Ta₇MnC₈ (Fm3̄m, no. 225) / DFT-r2SCAN / bulk modulus: 298 GPa
BaTa$_{2}$O$_{6}$ (Pbam) / DFT-r2SCAN / energy above hull: 0.0 meV/atom / cohesive energy: 7.17 eV/atom / density: 7.93 g/cm³ / formation energy with spin-orbit coupling: -3.280 eV/atom; vs measured: BaTa2O6 (hexagonal, P6/mmm): density 7.65 g/cm³ (experimental density)
TlMnSn$_{2}$Cl$_{8}$ (P-1) / r²SCAN+U+rVV10 / field gradient Vzz (Tl): 8.19 ×10²¹ V/m² / field gradient's asymmetry (Tl): 0.09 / field gradient Vzz (Mn): -0.77 ×10²¹ V/m² / field gradient's asymmetry (Mn): 0.90 / quadrupole coupling size (Mn): 6.18 MHz / highest NQR line (Mn): 1.66 MHz
Ca$_{2}$ScNbO$_{6}$ (P2$_{1}$/c) / DFT-r2SCAN / field gradient Vzz (Ca): -2.31 ×10²¹ V/m² / field gradient's asymmetry (Ca): 0.23 / quadrupole coupling size (Ca): 2.28 MHz / highest NQR line (Ca): 0.487 MHz / field gradient Vzz (Sc): 0.62 ×10²¹ V/m² / field gradient's asymmetry (Sc): 0.95
La$_{5}$Au$_{2}$C$_{2}$ (Pbam) / DFT-r2SCAN / field gradient Vzz (C): -2.96 ×10²¹ V/m² / field gradient's asymmetry (C): 0.46
CaMnGeO4 (Pnma) / r²SCAN+U and HSE06 / static permittivity: 8.5
Pd$_{8}$SnAs$_{2}$ (C2/m) / DFT-r2SCAN / states at the Fermi level: 0.42 per eV per atom
cubic ceria (111) with a hexagonal boron nitride (0001) overlayer, fit 2 / r²SCAN+rVV10 / work of separation: 0.412 J/m² / shortest distance across: 1.53 Å / interface dipole: 0.564 eV
Ca$_{5}$Sb$_{2}$As$_{2}$ (Cmce) / r²SCAN+rVV10 / field gradient Vzz (Sb): 45.9 ×10²¹ V/m² / field gradient's asymmetry (Sb): 0.08 / quadrupole coupling size (Sb): 603 MHz / highest NQR line (Sb): 181 MHz / field gradient Vzz (As): -1.56 ×10²¹ V/m² / field gradient's asymmetry (As): 0.27
Pb$_{7}$GeTe$_{8}$ (Fm-3m) / DFT-HSE06 / computed band gap: 0.95 eV
Fe$_{2}$NiSi$_{6}$ (Immm) / DFT-r2SCAN / density: 4.90 g/cm³ / cohesive energy: 4.89 eV/atom / states at Fermi level: 0.471 per eV per atom
Hf3Ti3CoTe2 (P-62m) / DFT-r2SCAN / electrons per atom (filled shells, Hf 5d): 3.2 / band centre from the Fermi level (filled shells, Hf 5d): -2.15 eV / electrons per atom (filled shells, Ti 3d): 3.0 / band centre from the Fermi level (filled shells, Ti 3d): -1.56 eV / electrons per atom (filled shells, Co 3d): 7.9 / band centre from the Fermi level (filled shells, Co 3d): -2.20 eV
Mn$_{2}$NbAl (P4/mmm) / DFT-r2SCAN / field gradient Vzz (Mn): -2.36 ×10²¹ V/m² / field gradient's asymmetry (Mn): 0.47 / quadrupole coupling size (Mn): 18.8 MHz / highest NQR line (Mn): 5.43 MHz / field gradient Vzz (Nb): -1.98 ×10²¹ V/m² / field gradient's asymmetry (Nb): 0.00
Hf$_{2}$TiN$_{3}$ (I4/mmm), temperature: 3500, phases: both / DFT-r2SCAN (remark: with its light atoms made heavier) / mean diffusion coefficient of the melt's atoms at 3500 K, by ab initio dynamics: 5.9 10⁻⁵ cm²/s
RbGe$_{3}$TaO$_{9}$ (P-6c2) / DFT-r2SCAN / energy of formation: -2.21 eV/atom
Sr$_{3}$GeTe$_{4}$ (Pmn2$_{1}$) / r²SCAN+rVV10 / nearest neighbours (Ge–Te): 2.78 Å / nearest neighbours (Sr–Te): 3.28 Å